## CaCdAsH (P63mc)
r2SCAN results
lowest zone-centre optic mode frequency (negative when imaginary): 60.13 cm⁻¹
ε∞ (isotropic average): 8.153
n_avg (long-wavelength limit, mean over directions): 2.855